DFT results

PBEsol gives cubic Bi₃O₄F (I23) a unit-cell volume (64 atoms) of 1060 Å³.

PBEsol predicts that orthorhombic nickel palladium lead oxide NiPdPb₂O₈ (Imm2) has a unit-cell volume of 283.7 Å³ and a number of atoms in the cell of 24.

GFN1-xTB (tight binding) predicts that chalcopyrite InGaP₂ has a unit-cell volume of 384.9 Å³, a number of formula units Z of 4 and a volume per atom of 24.05 Å³.

PBE+D3(BJ) gives Hf2TiSnS4Se4 (Cm) a unit-cell volume (Z = 2) of 545.1 Å³.

PBEsol gives TiWC (P3m1) a unit-cell volume (Z = 1) of 36.93 Å³.

r²SCAN+rVV10 gives monoclinic Zn₃Te₂Se (Cc) a unit-cell volume (24 atoms) of 626.9 Å³.

r2SCAN gives BaSrH2F6 (C2/c) a unit-cell volume of 516.0 Å³ and a number of formula units Z of 4.

PBE predicts that cubic intermetallic TiWAl₄ (F-43m) has a unit-cell volume (Z = 4) of 367.5 Å³.

PBEsol gives trigonal lithium magnesium cobalt oxide Li₉Mg₂CoO₃ (P-3m1) a unit-cell volume of 188.8 Å³, a number of formula units Z of 1 and a volume per atom of 12.59 Å³.

r2SCAN predicts that orthorhombic intermetallic BaAuPb₃ (Cmmm) has a unit-cell volume (Z = 4) of 653.2 Å³.

PBEsol gives cubic calcium gold phosphide Ca₂AuP (Fm-3m) a unit-cell volume of 349.2 Å³ and a number of formula units Z of 4.

GFN1-xTB (tight binding) gives diamond cubic Si a unit-cell volume of 175.9 Å³ and a number of atoms in the cell of 8.

r2SCAN predicts that monoclinic Sc₅SiSe₅ (C2/m) has a unit-cell volume (Z = 2) of 486.1 Å³.

optB86b-vdW predicts that alpha-BeCl2 (Ibam) has a unit-cell volume (Z = 4) of 261.1 Å³.

r2SCAN gives tetragonal zinc cobalt sulfide ZnCoS₂ (P-4m2) a unit-cell volume (Z = 1) of 75.32 Å³.

PBEsol predicts that trigonal yttrium scandium oxide YScO₃ (P3m1) has a unit-cell volume of 60.32 Å³ and a number of atoms in the cell of 5.

PET-OMat-S (machine-learned potential) gives orthorhombic PdNiGeSi (Pmn2₁) a unit-cell volume (Z = 2) of 115.3 Å³.

r²SCAN+U gives trigonal MgTiTeO₆ (P312) a unit-cell volume (9 atoms) of 92.79 Å³.

Stillinger-Weber (force field) predicts that orthorhombic cadmium zinc selenide CdZn₂Se₃ (Imm2) has a unit-cell volume (12 atoms) of 291.8 Å³ and a volume per atom of 24.32 Å³.

CHGNet 0.3.0 (machine-learned potential) gives monoclinic calcium chromium oxide CaCr₂O₅ (P2₁/m) (remark: not the ground state; doubtful: it relaxed to a cell whose proportions differ from the given one's by over 8%) a unit-cell volume (16 atoms) of 214.4 Å³.

PBEsol predicts that tetragonal barium iron gold nitride Ba₂FeAuN (P4/mmm) has a unit-cell volume of 113.3 Å³ and a number of formula units Z of 1.

HSE06 gives monoclinic scandium indium aluminum nitride ScInAl₂N₄ (C2/m) a unit-cell volume of 160.6 Å³ and a number of formula units Z of 2.

r²SCAN+rVV10 gives trigonal platinum rhodium telluride Pt₂RhTe₄ (P-3m1) a unit-cell volume of 156.5 Å³ and a number of formula units Z of 1.

PBEsol predicts that BaV3O8 (P21/m) has a unit-cell volume of 316.9 Å³ and a number of atoms in the cell of 24.

EAM (force field) gives tetragonal intermetallic ZrCoCu₂ (I4/mmm) (remark: doubtful: it relaxed to a cell whose proportions differ from the given one's by over 8%) a unit-cell volume (Z = 2) of 108.2 Å³.

PET-OMat-S (machine-learned potential) gives tetragonal terbium ruthenium phosphide TbRu₂P₂ (I4/mmm) a unit-cell volume (10 atoms) of 157.5 Å³ and a volume per atom of 15.75 Å³.

r2SCAN gives monoclinic barium lanthanum thorium oxide Ba₂La₂Th₂O₉ (C2/m) a unit-cell volume (30 atoms) of 592.2 Å³.

r2SCAN predicts that 6H-Ba₃SrTa₂O₉ has a unit-cell volume of 495.6 Å³ and a number of atoms in the cell of 30.

r2SCAN gives dolerophanite (Cu₂O(SO₄)) a unit-cell volume of 381.1 Å³ and a number of atoms in the cell of 32.

r2SCAN gives monoclinic intermetallic Ta₂Ni₃Ir₂Pt (Pm) a unit-cell volume (Z = 1) of 109.4 Å³.

r2SCAN predicts that monoclinic NaSbO₂ (C2/m) has a unit-cell volume of 250.4 Å³ and a number of formula units Z of 4.

r2SCAN predicts that Na5GeAs3 (P21/c) has a unit-cell volume of 837.4 Å³ and a number of formula units Z of 4.